- Al2AsSb [No. 156]: DFT (LDA) unit-cell volume (4 atoms) 101.1 Å³
- Mn4TiSnO8 [No. 119]: PBE+U volume of the conventional unit cell (Z = 2) 348.0 Å³
- LiCuAl2Te4 [No. 82]: r2SCAN+rVV10 unit-cell volume (Z = 2) 449.9 Å³
- SrPbO2 [No. 8]: r2SCAN+rVV10 cell volume V 138.5 Å³, number of atoms in the cell 8
- InGaAl2O6 [No. 8]: DFT-PBEsol unit cell volume 219.0 Å³, number of atoms in the cell 20
- BaBiSnF7 [No. 2]: DFT (r2SCAN) unit cell volume (40 atoms) 641.2 Å³, volume per atom 16.03 Å³
- Ti5Ta [No. 189]: hybrid DFT (HSE06) unit cell volume 104.5 Å³, number of atoms in the cell 6
- Ni2PSb2Cl [No. 4]: PET-OMat-S (machine-learned potential) cell volume (12 atoms) 219.5 Å³